Calculations on a (01-15)-oriented surface of Y-Ti-Co compound Y2Ti2Co15 (R-3m) with r²SCAN yield a surface energy of 2.25 J/m².
Calculations on a (111)-oriented surface of manganese gallium oxide Mn3Ga2O8 (C2/m) with r2SCAN+U+rVV10 yield a surface energy of 1.26 J/m².
With r²SCAN, we obtain for a (110)-oriented surface of Re-Ni compound Re7Ni9 (I4/mmm) a surface energy of 2.87 J/m².
With r²SCAN, we obtain for the (20-21) surface of hexagonal Mn3Ge (P63/mmc) a surface energy of 1.32 J/m².
Calculations on a (010)-oriented surface of hafnium tantalum carbide HfTa2C3 (Immm) with r²SCAN yield a surface energy of 1.79 J/m².
Calculations on a (103)-oriented surface of chalcopyrite zinc tin diphosphide with r2SCAN+rVV10 yield a surface energy of 1.05 J/m².
With GGA-PBEsol, we obtain for the (100) surface of MgRu2Sn2 (P4/mbm) (11.2 Å film) a surface energy of 1.92 J/m².
Calculations on the (100) surface of CaAg2GeS4 (I222) (6.8 Å film) with GGA-PBEsol yield a surface energy of 0.20 J/m².
With r²SCAN, we obtain for the (102) surface of Hf2CoRhSb2 (I-42d) (no spin) a surface energy of 1.81 J/m².
Calculations on a (1-10)-oriented surface of strontium ruthenium fluoride SrRuF6 (P-1) (terminated by F over F and F) with r²SCAN yield a surface energy of 0.24 J/m².
With r²SCAN, we obtain for the (10-10) surface of InSiO3 (P-31m) (ending in 2 O over Si) a surface energy of 0.96 J/m².
With r2SCAN+D3(BJ)-ATM+SOC, we obtain for a (100)-oriented surface of Hf-Zr-Ag compound HfZrAg (I4mm) (6.4 Å thick) (remark: doubtful: it includes the strain energy of another functional's geometry) a surface energy of 2.09 J/m².
With GGA-PBEsol, we obtain for a (010)-oriented surface of hafnium ruthenium silicide Hf2RuSi2 (C2/m) (4.0 Å thick) a surface energy of 2.51 J/m².
With r²SCAN, we obtain for a (041)-oriented surface of thorium cadmium carbide Th3Cd2C (Cmmm) a surface energy of 1.05 J/m².
With r²SCAN, we obtain for a (001)-oriented surface of Hg4Ag5P8Cl5 (C2/m) (terminated by half a plane of Ag over 2 Cl) a surface energy of 0.38 J/m².
Calculations on a (311)-oriented surface of strontium tin oxide Sr6SnO8 (Fm-3m) with r²SCAN yield a surface energy of 1.12 J/m².
With r²SCAN, we obtain for a (010)-oriented surface of barium gallium selenide Ba5Ga4Se10 (C2) a surface energy of 0.36 J/m².
Calculations on a (11-20)-oriented surface of lithium barium indium chloride LiBaInCl6 (P312) (6.6 Å thick) with r²SCAN yield a surface energy of 0.18 J/m².
With r2SCAN+rVV10, we obtain for a (001)-oriented surface of silver tin selenide Ag2Sn3Se4 (C2/m) (terminated by Ag over Se) a surface energy of 0.48 J/m².
Calculations on a (10-12)-oriented surface of gallium iron oxide (P63/mmc) with r2SCAN+U yield a surface energy of 1.19 J/m².
With r2SCAN+rVV10, we obtain for a (010)-oriented surface of (C2H6)(CH4)(HCl)2(PBrF2) (P-1) (remark: perhaps lowered by a distortion) a surface energy of 0.08 J/m².
With r²SCAN, we obtain for a (100)-oriented surface of CdAg2GeTe2Se2 (C2) a surface energy of 0.22 J/m².
Calculations on the (021) surface of PaOI3 (Cmcm) with r2SCAN+rVV10 yield a surface energy of 0.15 J/m².
Calculations on the (001) surface of SrCaNi(PO4)2 (P-1) with r2SCAN+U yield a surface energy of 0.61 J/m².
Calculations on a (10-11)-oriented surface of 9R-barium ruthenium trioxide with r²SCAN yield a surface energy of 0.84 J/m².
With r²SCAN, we obtain for the (201) surface of LaMg4Al2 (P42/mnm) a surface energy of 0.91 J/m².
With r2SCAN+rVV10, we obtain for a (101)-oriented surface of defect chalcopyrite mercury indium selenide a surface energy of 0.51 J/m².
Calculations on a (11-20)-oriented surface of Pt-Al compound Pt2Al3 (P-3m1) (6.3 Å thick) with vdW-DF-cx (remark: doubtful: it includes the strain energy of another functional's geometry) yield a surface energy of 1.80 J/m².
Calculations on a (103)-oriented surface of PbNaAt3 (Imm2) with r2SCAN+rVV10 yield a surface energy of 0.21 J/m².
Calculations on the (110) surface of Cr2WO7 (Cm) with r²SCAN (remark: perhaps lowered by a distortion) yield a surface energy of 0.20 J/m².
Calculations on a (0001)-oriented surface of Nb-V-Mo compound Nb2V3Mo2 (R-3m) (18.7 Å thick) with SOGGA (remark: doubtful: it includes the strain energy of another functional's geometry) yield a surface energy of 3.16 J/m².
Calculations on a (010)-oriented surface of Ta15Sr8SbO48 (P1) with r²SCAN yield a surface energy of 1.36 J/m².